Simulation summary

formula  symmetry  method  result
Ti2Mn2CuAl  C2/m  r2SCAN  volume of the conventional unit cell (12 atoms) 178.1 Å³
trigonal ordered Mg0.125Zn0.875O  P3m1  rigid-ion Morse (force field)  unit cell volume 186.9 Å³; number of atoms in the cell 16; volume per atom 11.68 Å³
rhombohedral PtCoTi2Si2  R3m  r2SCAN  volume of the unit cell (hexagonal axes, Z = 3) 284.5 Å³; volume per atom 15.81 Å³
orthorhombic CaPtC2N2  Immm  r2SCAN  cell volume (Z = 2) 204.2 Å³; volume per atom 17.02 Å³
Ta2WN3  P-6  PET-OMAD-S (machine-learned potential)  unit cell volume 66.18 Å³; number of formula units Z 1
tetragonal ZrSnPb2O6  P4/mmm  SevenNet-l3i5 (machine-learned potential)  conventional cell volume (Z = 1) 144.6 Å³
orthorhombic Sc5Si2Sb2  Cmce  r2SCAN+rVV10  volume of the unit cell 766.8 Å³; number of atoms in the cell 36
trigonal NbBa2Na3P4  P-3m1  HSE06  conventional cell volume 554.6 Å³; number of formula units Z 2; volume per atom 27.73 Å³
monoclinic Co4Hf8As3P  Cm  PET-OMat-S (machine-learned potential)  unit cell volume 544.9 Å³; number of formula units Z 2
trigonal In2Ag3  P-3m1  PBEsol  volume of the unit cell (Z = 1) 102.4 Å³; volume per atom 20.47 Å³
orthorhombic TiTl2O5  Pnma  HSE06  cell volume V 406.1 Å³; number of atoms in the cell 32; volume per atom 12.69 Å³
tetragonal Al2PtRh2IrMn2  I-4  PBEsol  unit cell volume 434.1 Å³; number of atoms in the cell 32
CaScGe2  Amm2  r2SCAN  unit cell volume 172.7 Å³; number of formula units Z 2; volume per atom 21.58 Å³
orthorhombic NiNdGe2  Cmcm  r2SCAN  unit cell volume (Z = 4) 296.6 Å³; volume per atom 18.54 Å³
trigonal GaBaGeH  P3m1  PBEsol  cell volume V 81.90 Å³; number of atoms in the cell 4; volume per atom 20.47 Å³
hexagonal PtTiSi  P-62m  PBEsol  volume of the unit cell (9 atoms) 131.4 Å³; volume per atom 14.60 Å³
tetragonal sodium bismuth sulfide  P4/mmm  PBEsol  cell volume 89.52 Å³; number of atoms in the cell 4
rhombohedral WYN3  R3c  r2SCAN  unit cell volume (hexagonal axes) 366.9 Å³; number of formula units Z 6
cubic rubidium aluminate  Fd-3m  r2SCAN  unit cell volume (32 atoms) 517.8 Å³
tetragonal sodium iron arsenide  P4/nmm  r2SCAN  conventional cell volume (Z = 2) 113.2 Å³; volume per atom 18.87 Å³
orthorhombic AgAu2CuCs4  Pmm2  PBEsol  cell volume (Z = 1) 309.1 Å³
cubic ZrNiF6  Fm-3m  WC  volume of the unit cell 505.3 Å³; number of formula units Z 4; volume per atom 15.79 Å³
tetragonal ordered Ge0.5Si2.5N4  I-4  PET-OMAD-S (machine-learned potential)  volume of the conventional unit cell 276.8 Å³; number of atoms in the cell 28
tetragonal Ir4Ti4Zr5  I4/m  r2SCAN  unit cell volume 488.4 Å³; number of atoms in the cell 26
tetragonal ZnYSi  I41md  SevenNet-l3i5 (machine-learned potential)  unit cell volume 238.9 Å³; number of formula units Z 4; volume per atom 19.90 Å³
Y8SbP3Te4  R-3m  r2SCAN+rVV10  unit cell volume (hexagonal axes) 1279 Å³; number of atoms in the cell 48
tetragonal Au2Y  I4/mmm  r2SCAN  volume of the conventional unit cell 125.2 Å³; number of atoms in the cell 6
monoclinic Ge5Te3  C2/m  r2SCAN+rVV10  volume of the conventional unit cell 1869 Å³; number of atoms in the cell 64
orthorhombic triiron aluminide  Immm  PET-OMat-S (machine-learned potential)  unit cell volume 93.96 Å³; number of formula units Z 2
monoclinic Ag6SiGeTe8  Pm  PBEsol  cell volume 473.9 Å³; number of formula units Z 1
monoclinic WTiZrN4  P2/m  r2SCAN  unit cell volume 81.41 Å³; number of formula units Z 1
rhombohedral tellurium hexafluoride  R-3  r2SCAN+rVV10  unit cell volume (hexagonal axes) 287.9 Å³; number of formula units Z 3